PBEsol+SOC predicts that Cs2PuO2Br4 (C2/m) has a total magnetic moment of 1.68 μB per formula unit.

r2SCAN predicts that Ti₃PO₂ (P3̄m1, trigonal) has a total magnetic moment of 0.00 μB per formula unit.

r2SCAN predicts that sodium calcium hafnium nitride (NaCa₃Hf₄N₈) (R3̄m, rhombohedral) (remark: the magnetic order is undecided) has a total magnetic moment of 0.62 μB per formula unit.

PBEsol predicts that HfVBi (I4/mmm) (remark: another spin order may be lower) has a total magnetic moment of 0.60 μB per formula unit.